Computed values

KY2CuS4(001) (space group Cmcm) (terminated by half a plane of KCuS, with S beneath, from the bulk band edges) was studied in r2SCAN, where its surface ionization potential (IP) equals 4.6 eV.